DFT results

| formula | space group | theory | remark | net magnetic moment [μB/formula unit] |
|---|---|---|---|---|
| Fe2GeO4 | Fd-3m | r2SCANh | the magnetic order is undecided | 0.00 |
| Nb2WVS8 (niobium tungsten vanadium sulfide) | Pmm2, No. 25 | rVV10 | doubtful; another spin order may be lower | 1.84 |
| Ca2HgF6 | R-3m | r2SCAN+rVV10 | - | 0.00 |
| Hf1 N1 S1 | P-3m1, No. 164 | r2SCAN | - | 0.00 |
| RbBa2Ta3O10 (rubidium barium tantalum oxide) | P4/mmm, No. 123 | r2SCANh | - | 0.00 |
| Zr6MnBi2 | P-62m | r2SCAN | - | 0.00 |
| intermetallic PuIn3 | P4/mmm, No. 123 | PBEsol | not the ground state | 0.00 |
| Gd2MgO4 (gadolinium magnesium oxide) | Pnma, No. 62 | r2SCAN | - | 0.00 |
| intermetallic EuGa2Al2 | I4/mmm, No. 139 | PBEsol | - | 6.98 |
| intermetallic CrRh6Zn5 | Cmmm, No. 65 | r2SCAN | - | 2.36 |
| LiGaO2 (lithium gallium oxide) | P3_221, No. 154 | r2SCAN | - | 0.00 |
| Rb2CuVS4 (rubidium copper vanadium sulfide) | C2, No. 5 | r2SCAN+rVV10 | - | 0.00 |